Computed values

Within r2SCAN meta-GGA, Au2GeSb (R-3m) is found to have a bandwidth of hyperbolic dispersion of 0.00 eV and a mean imaginary part of the interband dielectric function from 800 to 2500 nm of 49.

Hf4MoPd3 (P4/mmm) was studied in r2SCAN meta-GGA, where its bandwidth of hyperbolic dispersion equals 0.00 eV and its mean imaginary part of the interband dielectric function from 800 to 2500 nm equals 34.

MnTa3 (Immm) was studied in r2SCAN meta-GGA, where its bandwidth of hyperbolic dispersion equals 0.00 eV and its mean imaginary part of the interband dielectric function from 800 to 2500 nm equals 35.

Ni6SiZn5 (Immm) was studied in r2SCAN meta-GGA, where its bandwidth of hyperbolic dispersion equals 0.00 eV and its mean imaginary part of the interband dielectric function from 800 to 2500 nm equals 29.

InSr3Zn3 (Cmcm) was studied in r2SCAN meta-GGA, where its bandwidth of hyperbolic dispersion equals 0.00 eV and its mean imaginary part of the interband dielectric function from 800 to 2500 nm equals 42.

Within r2SCAN meta-GGA, Au2GaSn (Pmmn) is found to have a bandwidth of hyperbolic dispersion of 0.00 eV and a mean imaginary part of the interband dielectric function from 800 to 2500 nm of 53.

Br4CClSc4 (C2/m) was studied in r2SCAN+rVV10, where its bandwidth of hyperbolic dispersion equals 0.44 eV and its mean imaginary part of the interband dielectric function from 800 to 2500 nm equals 3.9.

Within r2SCAN meta-GGA, YCu9Si2 (I41/amd) is found to have a bandwidth of hyperbolic dispersion of 0.00 eV and a mean imaginary part of the interband dielectric function from 800 to 2500 nm of 43.

Bi2Pt3 (Ibam) was studied in r2SCAN meta-GGA, where its bandwidth of hyperbolic dispersion equals 0.00 eV and its mean imaginary part of the interband dielectric function from 800 to 2500 nm equals 52.

Y2Au3Sn2 (R-3m) was studied in r2SCAN meta-GGA, where its bandwidth of hyperbolic dispersion equals 0.00 eV and its mean imaginary part of the interband dielectric function from 800 to 2500 nm equals 39.

Within r2SCAN meta-GGA, C2InSbTi4 (P-6m2) is found to have a bandwidth of hyperbolic dispersion of 0.00 eV and a mean imaginary part of the interband dielectric function from 800 to 2500 nm of 37.

Within r2SCAN meta-GGA, Ag2CaIn3 (Immm) is found to have a bandwidth of hyperbolic dispersion of 0.00 eV and a mean imaginary part of the interband dielectric function from 800 to 2500 nm of 52.